formula	space group	case	method	result
ScZr5Au6	Cm	-	r2SCAN meta-GGA	n(Sc 3d) per atom summed over filled states 1.9; band center ε_3d − E$_{F}$ of occupied Sc states -2.68 eV; n(Zr 4d) per atom summed over filled states 3.1; band center ε_4d − E$_{F}$ of occupied Zr states -2.15 eV; n(Au 5d) per atom summed over filled states 9.5; band center ε_5d − E$_{F}$ of occupied Au states -5.32 eV
Ca2Bi2O7	Imma	-	r2SCAN meta-GGA	closest Bi–O contact distance 2.07 Å; closest Ca–O contact distance 2.27 Å
calcium scandium iridium oxide (CaScIrO$_{6}$)	P$\bar{3}$1c	at T = 300 K	r2SCAN meta-GGA	cutoff frequency for 50% of the phonon heat transport in 100 nm grains 64 cm⁻¹; cutoff frequency for 90% of the phonon heat transport in 100 nm grains 184 cm⁻¹
CaLaIrCu intermetallic	Amm2	-	r2SCAN meta-GGA	electric field gradient V$_{zz}$ at Cu -6.65 ×10²¹ V/m²; Cu quadrupolar asymmetry parameter η$_{Q}$ 0.36; magnitude of e²qQ/h at the Cu site 35.4 MHz; frequency of the uppermost Cu NQR line 18.1 MHz
KZr2PbO6	C2/c	-	GGA-PBEsol	DOS within ~0.4 eV of E$_{F}$ 0.219 states/eV per atom
Sc2CuC	P4/nmm	-	r2SCAN meta-GGA	D$_{calc}$ 4.55 g cm⁻³; energy relative to competing phases 88 meV/atom; cohesive energy per atom 5.31 eV/atom; DOS at E$_{F}$ 0.54 per eV per atom
SrCaV2O6	Pmn21	-	r2SCAN meta-GGA	mean atomic volume 11.0 A^3/atom
LuFeB4	Pbam	-	r2SCAN meta-GGA	PDOS(E$_{F}$) of lutetium 5d orbitals per eV per atom of Lu 0.15; PDOS(E$_{F}$) of lutetium 4f orbitals per eV per atom of Lu 0.007; PDOS(E$_{F}$) of iron 3d orbitals per eV per atom of Fe 0.60; PDOS(E$_{F}$) of boron 2p orbitals per eV per atom of B 0.085